Simulation summary

According to DFT (PBEsol), FeNi$_5$ in #65 has a volume of the unit cell of 126.3 Å³ and a number of formula units Z of 2.